Simulation summary

In5Ga2Sn4 (space group C2/m)
functional: r²SCAN
width of hyperbolic range: 0.00 eV
mean interband ε2 from 800 to 2500 nm: 93

MgTi (space group P4/nmm)
functional: r²SCAN
width of hyperbolic range: 0.00 eV
mean interband ε2 from 800 to 2500 nm: 42

Nd2MgNi2 (space group P4/mbm)
functional: r²SCAN
width of hyperbolic range: 0.00 eV
mean interband ε2 from 800 to 2500 nm: 47

Ba2Zn3InAl4 (space group P-4m2)
functional: r²SCAN
width of hyperbolic range: 0.00 eV
mean interband ε2 from 800 to 2500 nm: 21